Sr3Ce2ZrAs6 [C2/m, No. 12]
functional: r²SCAN+rVV10
average atomic basin volume of strontium from Bader analysis: 19.6 Å3
average atomic basin volume of cerium from Bader analysis: 20.5 Å3
average atomic basin volume of zirconium from Bader analysis: 15.2 Å3
average atomic basin volume of arsenic from Bader analysis: 35.1 Å3

NbP2O7 (niobium pyrophosphate) [P2_1, No. 4]
functional: r²SCAN
average atomic basin volume of niobium from Bader analysis: 10.5 Å3
average atomic basin volume of phosphorus from Bader analysis: 2.8 Å3
average atomic basin volume of oxygen from Bader analysis: 16.5 Å3

LuFe6Ga6 [Immm, No. 71]
functional: r²SCAN
average atomic basin volume of lutetium from Bader analysis: 14.0 Å3
average atomic basin volume of iron from Bader analysis: 12.6 Å3
average atomic basin volume of gallium from Bader analysis: 15.4 Å3

ordered CsI0.5Br0.5 [R-3m, No. 166]
functional: r²SCAN+rVV10
average atomic basin volume of cesium from Bader analysis: 41.7 Å3
average atomic basin volume of iodine from Bader analysis: 63.2 Å3
average atomic basin volume of bromine from Bader analysis: 49.4 Å3